Simulation summary

r²SCAN+SOC predicts that a neutral interstitial carbon atom (Cᵢ) in BaAu₃Si [I4mm] (25-atom cell, from the pure elements) (remark: doubtful: it includes the strain energy of another functional's geometry) has a formation energy of 4.30 eV. HSE06+SOC gives electrons in RbGaH₂AsO₄F₃ [C2/c] a Seebeck coefficient at 300 K (doping 1e+18 per cm³) of -410 μV/K, a Seebeck coefficient at 300 K (doping 1e+19 per cm³) of -219 μV/K and a Seebeck coefficient at 300 K (doping 1e+20 per cm³) of -73 μV/K. optPBE-vdW predicts that Sn3SSe5 [P3m1] has a volume of 27.2 Å³/atom. r2SCAN gives Zn2MnS3 [Cc] a mean Bader charge (Zn) of 0.96 e, a mean Bader charge (Mn) of 1.22 e and a mean Bader charge (S) of -1.05 e. r²SCAN+rVV10 gives GdHBr₂ [P6₃/mmc] an electron density of states mass of 43 m_e, an effective density of conduction states at 300 K of 7.2e+21 per cm³, a distance to the next conduction band of its spin of 0.00 eV, a hole mass of 1.4 m_e, a hole density of states mass of 1.7 m_e and an effective density of valence states at 300 K of 5.8e+19 per cm³. r²SCAN+U+rVV10 gives Cs₄CuSb₂Br₁₂ [C2/m] a plasma frequency of 1.09 eV, a rms Fermi velocity of 3.28 ×10⁵ m/s, a resistivity times mean free path of 144 ×10⁻¹⁶ Ω m², a lowest plasma frequency of 0.57 eV, a highest plasma frequency of 1.70 eV and a resistivity times mean free path along best axis of 61.1 ×10⁻¹⁶ Ω m². r²SCAN+U gives MnNpO₄ [Cmmm] a magnetisation of 0.93 T and a spin polarisation at Fermi level of 100 %. r²SCAN with HSE06 band edges gives a ZrIr₃/Ge(111) Schottky contact (remark: this method failed its lab check) an electron barrier of 0.57 eV and a hole barrier of 0.08 eV. r²SCAN+rVV10 and r²SCAN gives C₁₂H₁₂N₁₀O₁₀S₂Zn [P-1] an electron Frohlich coupling of 5.80 and a mean longitudinal polar phonon of 41 meV. TPSS gives In₂B₂As₃Sb [Fmm2] (at 0.5 GPa) a density of states within about 0.2 eV of the Fermi level of 0.071 states/eV per atom. derived from the RPA on formation and cohesion (on r²SCAN's orbitals) gives LaAgNb2O7 [P4/mmm] a formation energy per O atom by the RPA of -4.17 eV. r²SCAN+rVV10 gives SnAsTe₃ [P2₁/m] a formation energy of -0.09 eV/atom.